First-principles data

crystal; symmetry; case; method; Seebeck coefficient calculated with AMSET at 900 K and an electron concentration of 10¹⁹ cm⁻³ [uV/K]; n-type PF_max at 900 K calculated with AMSET [μW/(cm K²)]; maximum n-type power factor along the best axis at 900 K (AMSET) [μW/(cm K²)]; AMSET n-type PF_best/PF_worst at 900 K and the optimal doping for the best axis; maximum n-type thermoelectric figure of merit at 900 K for an assumed κL
F₅LiZn₂; #15; temperature: 900, bands: hse06, carriers: electrons, doping: 19; AMSET without the carriers' screening of phonons (r2SCAN's bands fitted to HSE06's, with spin-orbit coupling); -349; 1.4; 1.5; 1.1; 0.11
LaNiBi; F-43m; temperature: 900, bands: hse06, carriers: electrons, doping: 19; AMSET without the carriers' screening of phonons (r2SCAN's bands fitted to HSE06's, with spin-orbit coupling); -90; 210.4; 210.4; 1.0; 2.67